{"compound": "Y₂PtGe₆", "space_group": "Cmce", "method": "r²SCAN", "cell volume per atom [Å³ per atom]": 19.8}